Compound & Symmetry & Theory & Mass per unit volume [g/cm^3] & Decomposition energy (negative if stable) [meV atom⁻¹] & Cohesive energy E$_{c}$ [eV/atom] \\
\hline
tetragonal Zn$_{2}$GeS$_{4}$ & I$\bar{4}$ & r²SCAN & 3.81 & 19 & 3.38 \\